Simulation summary

r²SCAN+rVV10 with HSE06 band edges run on F-43m InSb(100) on Fm-3m SrS(100) finished: valence band step from SrS to InSb = 1.94 eV, conduction band step from SrS to InSb = -1.39 eV
r²SCAN+rVV10 with HSE06 band edges run on I41/a CaWO4(001) on P63/mmc YCuO2(10-10) finished: valence band step from YCuO2 to CaWO4 = -2.49 eV, conduction band step from YCuO2 to CaWO4 = -0.84 eV
hybrid DFT (HSE06) run on InGaAs2(112) (P-4m2) [zincblende (110)]/AlInP2(112) (P-4m2) [zincblende (110)] heterostructure (remark: not checked against measurements) finished: valence band step from AlInP2 to InGaAs2 = 0.73 eV, conduction band step from AlInP2 to InGaAs2 = -0.87 eV
r²SCAN+rVV10 with HSE06 band edges run on InN(0001)A (P63mc)/ThS2(001) (Pnma) heterostructure finished: valence band step from ThS2 to InN = -0.24 eV, conduction band step from ThS2 to InN = -1.20 eV
r²SCAN+rVV10 with HSE06 band edges run on P-4m2 Ga2AsP(001) [zincblende (100)] on Fm-3m CaO(100) finished: valence band step from CaO to Ga2AsP = 2.96 eV, conduction band step from CaO to Ga2AsP = -0.590 eV
r²SCAN+rVV10 with HSE06 band edges run on Ca2V2O7(100) (P-1)/CdP2(010) (Pna21) heterostructure finished: valence band step from CdP2 to Ca2V2O7 = -3.68 eV, conduction band step from CdP2 to Ca2V2O7 = -1.29 eV
r²SCAN+rVV10 with HSE06 band edges run on Ca2GeO4(100) (Pnma)/ZnO(10-10) (P63mc) heterostructure finished: valence band step from ZnO to Ca2GeO4 = -0.915 eV, conduction band step from ZnO to Ca2GeO4 = 2.02 eV
r²SCAN+rVV10 with HSE06 band edges run on Al2O3(100) (C2/m)/CaGa4O7(100) (C2/c) heterostructure finished: valence band step from CaGa4O7 to Al2O3 = -0.223 eV, conduction band step from CaGa4O7 to Al2O3 = 1.93 eV
r²SCAN+rVV10 with HSE06 band edges run on CdBr2(0001) (P63mc) [4H polytype]/SrGd2O4(001) (Pnma) heterostructure (remark: 4f levels left out) finished: valence band step from SrGd2O4 to CdBr2 = -1.83 eV, conduction band step from SrGd2O4 to CdBr2 = -3.03 eV
r²SCAN+rVV10 with HSE06 band edges run on Pnma BaSi2O5(100) on Pnma InSbS3(001) finished: valence band step from InSbS3 to BaSi2O5 = -0.126 eV, conduction band step from InSbS3 to BaSi2O5 = 4.40 eV
r²SCAN+rVV10 with HSE06 band edges run on GaP(100) (F-43m)/ZrO2(100) (P42/nmc) heterostructure finished: valence band step from ZrO2 to GaP = 3.46 eV, conduction band step from ZrO2 to GaP = -0.0241 eV
r²SCAN+rVV10 with HSE06 band edges run on P4mm PbTiO3(100) on Pm-3m LaAlO3(110) finished: valence band step from LaAlO3 to PbTiO3 = 1.03 eV, conduction band step from LaAlO3 to PbTiO3 = -0.98 eV
r²SCAN+rVV10 with HSE06 band edges run on Ta2O5(100) (C2/c)/SiO2(101) (P41212) heterostructure finished: valence band step from SiO2 to Ta2O5 = 0.332 eV, conduction band step from SiO2 to Ta2O5 = -2.54 eV; vs observed: the interface of SiO2 with Ta2O5: conduction band offset 3.1 eV (in size, film)
r²SCAN+rVV10 with HSE06 band edges run on P21/c La2SiO5(010) on Pnma BiF3(100) finished: valence band step from BiF3 to La2SiO5 = 1.11 eV
r²SCAN+rVV10 with HSE06 band edges run on ZnSe(110) (F-43m)/CaNb2O6(100) (Pbcn) heterostructure finished: valence band step from CaNb2O6 to ZnSe = 1.82 eV, conduction band step from CaNb2O6 to ZnSe = -1.12 eV
r²SCAN+rVV10 with HSE06 band edges run on Nb2O5(100) (C2/c)/CaPdF6(01-12) (R-3) heterostructure finished: valence band step from CaPdF6 to Nb2O5 = 1.63 eV, conduction band step from CaPdF6 to Nb2O5 = 1.30 eV
hybrid DFT (HSE06) run on Ge(110) (Fd-3m)/ZnSnAs2(110) (I-42d) heterostructure (remark: not checked against measurements) finished: valence band step from ZnSnAs2 to Ge = 0.43 eV, conduction band step from ZnSnAs2 to Ge = 0.48 eV
r²SCAN+rVV10 with HSE06 band edges run on I4/mmm Cs2HgO2(101) on Fm-3m CaF2(111) finished: valence band step from CaF2 to Cs2HgO2 = 5.14 eV, conduction band step from CaF2 to Cs2HgO2 = -0.95 eV
r²SCAN+rVV10 with HSE06 band edges run on ZrO2(001) (P42/nmc)/Au2O3(110) (Fdd2) heterostructure finished: valence band step from Au2O3 to ZrO2 = -1.28 eV, conduction band step from Au2O3 to ZrO2 = 1.92 eV
r²SCAN+rVV10 with HSE06 band edges run on BaSrTi2O6(100) (I4mm) [perovskite (110)]/LaAlO3(10-14) (R-3c) heterostructure finished: valence band step from LaAlO3 to BaSrTi2O6 = 0.05 eV, conduction band step from LaAlO3 to BaSrTi2O6 = -1.89 eV
r²SCAN+rVV10 with HSE06 band edges run on P42/nmc ZrO2(101) on R-3m GaGeTe(0001) finished: valence band step from GaGeTe to ZrO2 = -3.17 eV, conduction band step from GaGeTe to ZrO2 = 1.72 eV
r²SCAN+rVV10 with HSE06 band edges run on As2Se3(010) (P21/c)/TaRuSb(110) (F-43m) heterostructure finished: valence band step from TaRuSb to As2Se3 = -0.66 eV, conduction band step from TaRuSb to As2Se3 = 0.06 eV
r²SCAN+rVV10 with HSE06 band edges run on CaTiO3(010) (Pnma)/Sr2TiO4(001) (I4/mmm) heterostructure finished: valence band step from Sr2TiO4 to CaTiO3 = 0.0480 eV, conduction band step from Sr2TiO4 to CaTiO3 = 0.440 eV
r²SCAN+rVV10 with HSE06 band edges run on ZnSe(110) (F-43m)/InP(110) (F-43m) heterostructure finished: valence band step from InP to ZnSe = -0.44 eV